First-principles data

When Sn6In2CuAu3 in No. 164 is calculated with PET-MAD-S 1.6 (machine-learned potential), the volume of the unit cell (Z = 1) is 289.4 Å³.